{"formula": "MnV2O5", "sg": "Cmcm", "xc": "r2SCAN+U", "average Bader volume per Mn atom [Å^3]": 9.8, "average Bader volume per V atom [Å^3]": 7.3, "average Bader volume per O atom [Å^3]": 13.4}
{"formula": "silver vanadium telluride AgV4Te8", "sg": "No. 166", "xc": "r2SCAN+rVV10", "formation energy from the elements [eV per atom]": -0.38}